Simulation summary

an optimally tuned hybrid (PBE-based) predicts that NbBO4 in I41/amd has a short-range HFX fraction αSR (tuned) of 24.3 % and a ⟨r²⟩ − ⟨r⟩² of the Wannier function used for tuning of 1.05 Å².

an optimally tuned hybrid (PBE-based) gives BaSrTa2O7 in Immm a short-range HFX fraction αSR (tuned) of 24.8 % and a ⟨r²⟩ − ⟨r⟩² of the Wannier function used for tuning of 1.23 Å².

an optimally tuned hybrid (PBE-based) predicts that AgAlGeTe4 in I-4 has a short-range HFX fraction αSR (tuned) of 29.9 % and a ⟨r²⟩ − ⟨r⟩² of the Wannier function used for tuning of 3.20 Å².

an optimally tuned hybrid (PBE-based) predicts that Na8La10N2S17 in Cm has a short-range HFX fraction αSR (tuned) of 13.2 % and a ⟨r²⟩ − ⟨r⟩² of the Wannier function used for tuning of 6.40 Å².